Computed values

Calculations on Sr3Ga2O6 (space group I4/mmm) with r²SCAN yield a S_vib(50 K) of 14 J/(mol K), a S_vib(100 K) of 65 J/(mol K), a S_vib(200 K) of 169 J/(mol K), a S_vib(298 K) of 254 J/(mol K), a S_vib(600 K) of 427 J/(mol K) and a S_vib(1000 K) of 562 J/(mol K).